| formula | space group | functional | result |
|---|---|---|---|
| violarite (FeNi2S4) | - | SevenNet-l3i5 (machine-learned potential) | unit cell volume 824.5 Å³; number of atoms in the cell 56 |
| tetragonal CuAuCdSiTe4 | #82 | hybrid DFT (HSE06) | unit cell volume 472.0 Å³; number of formula units Z 2 |
| cubic Bi2TiAlO6 | #225 | DFT (PBEsol) | unit cell volume (40 atoms) 454.2 Å³; volume per atom 11.36 Å³ |
| cubic Zn2AlTaO6 | #225 | DFT (PBEsol) | unit cell volume (Z = 4) 432.7 Å³ |
| Cu2ZnCl4 | P-42m | r²SCAN+D3(BJ) | unit cell volume (7 atoms) 145.9 Å³ |
| NbRhCu4 | F-43m | r²SCAN-L | unit cell volume (Z = 4) 309.5 Å³ |
| tetragonal CoRhPt4Al6 | #139 | PET-OMat-S (machine-learned potential) | unit cell volume (24 atoms) 339.8 Å³ |
| Ca4GeS5 | P21/m | r²SCAN+rVV10 | unit cell volume (20 atoms) 476.2 Å³; volume per atom 23.81 Å³ |
| monoclinic MnRuSi2 | #4 | DFT (r2SCAN) | unit cell volume (8 atoms) 102.0 Å³ |
| Al(OH)F2·H2O | P-1 | r²SCAN+rVV10 | unit cell volume 134.6 Å³; number of formula units Z 2; volume per atom 8.410 Å³ |
| rhombohedral NaInO2 | #166 | hybrid DFT (HSE06) | unit cell volume (hexagonal axes) 148.7 Å³; number of formula units Z 3; volume per atom 12.39 Å³ |
| monoclinic Bi4P3Se | #6 | DFT (PBEsol) | unit cell volume 202.8 Å³; number of formula units Z 1 |
| trigonal CuZrF6 | #147 | r²SCAN+D3(BJ) | unit cell volume (Z = 3) 326.6 Å³ |
| rhombohedral GaAlO3 | #155 | SevenNet-0+D3(BJ) (machine-learned potential) | unit cell volume (hexagonal axes) 277.4 Å³; number of atoms in the cell 30 |
| tetragonal La2Ir4GaPb3 | #115 | DFT (r2SCAN) | unit cell volume 223.1 Å³; number of formula units Z 1 |
| monoclinic Cu3AgCd2Si2Te8 | #5 | PET-OMat-S (machine-learned potential) | unit cell volume 945.7 Å³; number of formula units Z 2 |
| rhombohedral LiBa3VO6 | #167 | PBE+U | unit cell volume (hexagonal axes) 1020 Å³; number of formula units Z 6; volume per atom 15.46 Å³ |
| monoclinic FeIr5 | #8 | DFT (r2SCAN) | unit cell volume 167.7 Å³; number of formula units Z 2; volume per atom 13.97 Å³ |
| cubic perovskite CsGeBr3 | - | AM05 | unit cell volume 169.6 Å³; number of atoms in the cell 5; volume per atom 33.92 Å³ |
| rhombohedral Hf6NO | #148 | hybrid DFT (HSE06) | unit cell volume (hexagonal axes) 416.6 Å³; number of formula units Z 3 |
| tetragonal Mn2FeIr2CoGa2 | #115 | DFT (PBEsol) | unit cell volume 99.67 Å³; number of atoms in the cell 8 |
| monoclinic Na2Bi2MnTe5 | #10 | DFT (r2SCAN) | unit cell volume (Z = 2) 653.4 Å³; volume per atom 32.67 Å³ |
| tetragonal Fe7Co | #139 | DFT (LDA) | unit cell volume (Z = 2) 167.4 Å³ |
| orthorhombic Na2TaNbO6 | #25 | DFT (PBE) | unit cell volume 126.8 Å³; number of formula units Z 1 |
| hexagonal TiBeGe | #194 | DFT (r2SCAN) | unit cell volume (Z = 2) 79.74 Å³; volume per atom 13.29 Å³ |
| tetragonal Sr2TiMoO6 | #87 | CHGNet 0.3.0 (machine-learned potential) | unit cell volume 256.8 Å³; number of atoms in the cell 20; volume per atom 12.84 Å³ |
| hexagonal ZrMoSe4 | #187 | rVV10 | unit cell volume 142.3 Å³; number of formula units Z 1; volume per atom 23.72 Å³ |
| monoclinic SrP2 | #14 | DFT (r2SCAN) | unit cell volume (18 atoms) 441.4 Å³ |
| orthorhombic TaCo | #71 | PET-OMat-S (machine-learned potential) | unit cell volume 173.8 Å³; number of atoms in the cell 12 |
| tetragonal KAgO | #139 | hybrid DFT (HSE06) | unit cell volume 542.2 Å³; number of atoms in the cell 24; volume per atom 22.59 Å³ |
| SrAlBr6 | Fm-3m | MACE-MPA-0 (machine-learned potential) | unit cell volume 1402 Å³; number of atoms in the cell 32 |
| tetragonal Ti5Rh4Pt | #123 | DFT (PBEsol) | unit cell volume 145.7 Å³; number of formula units Z 1; volume per atom 14.57 Å³ |